vdW-DF-cx gives tetragonal Sr2AlSbO6 in I4/m a computed minimum direct energy gap of 2.321 eV.
optPBE-vdW gives PtF3 in R-3c an electronic density of states near the Fermi level (within about 0.4 eV) of 0.585 states/eV per atom.
r2SCAN+rVV10 gives Fd-3m YPt2(110) on F-43m SiGe(110) a shortest interatomic distance across the interface of 2.32 Å and an interface dipole of -0.591 eV.
HSE predicts that monoclinic In2BNSb2 in Cm has a computed electronic band gap of 0.00 eV.
HSE predicts that SrV3O7 in Pnma has a computed smallest valence-to-conduction band separation at the same k-point of 3.87 eV.
r²SCAN predicts that tetragonal HfRu5Ga4 in P4/mmm has a total spin mag. moment incl. SO coupling of 0.67 μB per formula unit.
GGA-PBEsol gives hexagonal manganese telluride in P63/mmc (+2% (0001) biaxial strain) a lattice strain Δd/d0 of the (0001) planes of -1.702 %.
r²SCAN predicts that tetragonal ZrVP in I4/mmm has an enthalpy of formation of -1.22 eV per atom.
r²SCAN gives monoclinic Rb4I2BrCl in P2/m a non-SOC r2SCAN band gap of 4.40 eV.
r²SCAN predicts that SrPd3Au9 in C2/m has an interband ε2 at 0.5 eV of 53, an interband ε2 at 0.75 eV of 44, an interband ε2 at 1 eV of 37, an interband ε2 at 1.25 eV of 25, an interband ε2 at 1.5 eV of 19 and an interband ε2 at 2 eV of 14.
Experimentally, Sc2Te3 (hexagonal) has a density of 5.29 g/cm³ (298 K). optB86b-vdW gives Sc2Te3 in C2/m a crystal density of 5.39 g cm⁻³, an energy above the lowest-energy combination of other phases of 129 meV/atom and a DOS at EF of 0.26 per eV per atom.
DFT-LDA predicts that trigonal BaInO6I in P312 has a one-third of the trace of the high-frequency dielectric tensor of 3.425, a directionally averaged long-wavelength refractive index of 1.851 and an extraordinary minus ordinary refractive index of -0.125.
r2SCAN+rVV10 predicts that orthorhombic ordered Sr0.25Ca0.75Se in Cmmm has a phonon free energy Fph(50 K) of 26 meV/atom, a phonon free energy Fph(100 K) of 22 meV/atom, a phonon free energy Fph(200 K) of 2 meV/atom, a phonon free energy Fph(298 K) of -30 meV/atom, a phonon free energy Fph(600 K) of -172 meV/atom and a phonon free energy Fph(1000 K) of -420 meV/atom.
r²SCAN gives dilute-limit Sc incorporation in cubic AlTi7N8 in Fm-3m (remark: it replaces Al) an enthalpy of solution at saturation of -1.06 eV and a ΔV on adding the solute of 5.1 Å³ per solute atom.
r2SCAN+rVV10 with HSE06 band edges predicts that the point defect N(S) in rhombohedral CsTmS2 in R-3m (under the most favorable growth conditions for the defect) has a formation energy at the VBM for charge state +3 of 1.54 eV, a formation energy at the VBM for charge state +2 of 1.00 eV, a formation energy at the VBM for charge state 0 of 2.56 eV and a formation energy at the VBM for charge state -1 of 3.41 eV.
SevenNet-0 (machine-learned potential) gives orthorhombic Fe3Se in Cmcm (remark: doubtful: it relaxed to a cell whose proportions differ from the given one's by over 8%) an enthalpy of formation of 0.04 eV per atom.
r2SCAN+rVV10 gives the P21/m titanium trisulfide (001)/C2/c bismuth vanadate (010) interface a W_sep of 0.300 J/m^2, a shortest interatomic distance across the interface of 2.94 Å and an interface dipole of -0.225 eV.
r²SCAN predicts that orthorhombic Y3P2S in Immm has an unscreened plasma frequency of 4.36 eV, a r.m.s. Fermi speed of 8.30 ×10⁵ m/s, a ρ·λ of 21.7 ×10⁻¹⁶ Ω m², an ωp,min of 4.12 eV, a largest principal plasma frequency of 4.58 eV and a ρ0λ along the best axis of 20.2 ×10⁻¹⁶ Ω m².
r²SCAN predicts that ZrCr6P4 in P-6m2 has a compression modulus of 131 GPa.
r2SCAN+rVV10 gives triclinic C10H16Ag2I4N4 in P-1 an elastic constant C24 of 1.4 GPa, an elastic constant C25 of -0.3 GPa, an elastic constant C26 of -1.9 GPa, an elastic constant C34 of 0.3 GPa, an elastic constant C35 of 0.2 GPa and an elastic constant C36 of -2.5 GPa.
r²SCAN predicts that NbCo6Ga5 in Cmmm has a mean atoms-in-molecules (AIM) charge on Nb of 1.10 e, a mean atoms-in-molecules (AIM) charge on Co of -0.38 e and a mean atoms-in-molecules (AIM) charge on Ga of 0.23 e.
r²SCAN gives triclinic Tl2CaHgF6 in P-1 an enthalpy of formation of -2.49 eV per atom.
HSE predicts that H substituting for O (site 1 of 3) in SiO2 in Ama2 (1 in 32) has a lattice parameter a of 8.388 Å, a b-axis lattice constant of 8.918 Å, a lattice parameter c of 5.032 Å, a mean distance between the dopant and its 2 nearest neighbours of 1.739 Å and a relative variation of the volume per atom of 1.004 %.
r²SCAN gives orthorhombic SrGa3Sn in Imm2 an electric field gradient Vzz at Sr of -1.47 ×10²¹ V/m², an electric field gradient asymmetry η at the strontium nucleus of 0.09, a Sr NQCC (absolute value) of 10.8 MHz, a highest nuclear quadrupole resonance frequency of strontium of 1.80 MHz, an electric field gradient Vzz at Sn of 3.23 ×10²¹ V/m² and an electric field gradient asymmetry η at the tin nucleus of 0.14.